Calculated properties

Q: What does HSE06 with spin–orbit coupling give for monoclinic PdAgO2 (space group P2/m, no. 10)?
A: The undoped thermopower at 600 K with ∇T along the direction of best electrical conduction is -600 uV/K, the undoped thermopower at 900 K with ∇T along the direction of best electrical conduction is -451 uV/K, the undoped Seebeck coefficient along the second-best conducting direction at 600 K is -551 uV/K, the undoped Seebeck coefficient along the second-best conducting direction at 900 K is -455 uV/K, the undoped Seebeck coefficient along the third-best conducting direction at 600 K is 293 uV/K and the undoped Seebeck coefficient along the third-best conducting direction at 900 K is 132 uV/K.

Q: What does r2SCAN+rVV10 give for monoclinic C10H18CoN2O8 (space group P21/c, no. 14)?
A: The electron band mass is 8.60 m₀.

Q: What does r2SCAN meta-GGA give for orthorhombic AuHfB (space group Cmcm, no. 63)?
A: The first-neighbor distance r(B–B) is 1.81 Å, the NN Hf–B separation is 2.48 Å and the NN Au–B separation is 2.49 Å.

Task: estimate the r2SCAN meta-GGA result for trigonal BaLi2Se2 (space group P-3m1, no. 164).
Answer: E_form -1.8 eV atom⁻¹